Computed values

| formula | symmetry | functional | result |
|---|---|---|---|
| Ba1 Br6 K4 | Cmcm | r2SCAN with spin–orbit coupling | valence spin splitting 0.00 meV; valence spin splitting coefficient α 0.00 eV Å; conduction spin splitting 0.00 meV; conduction spin splitting coefficient α 0.00 eV Å |
| Sc6 Se5 Si1 | C2/m | r²SCAN | resistivity rise at 300 K 0.37 % per K; resistivity at 77 K 3.8 μΩ cm; resistivity of 8nm wire along best of three axes at 300 K 52 μΩ cm; current weighted mean free path at 300 K 6.4 nm; Drude lifetime at 300 K 12 fs; electronic thermal conductivity by Wiedemann Franz at 300 K 25 W/(m K) |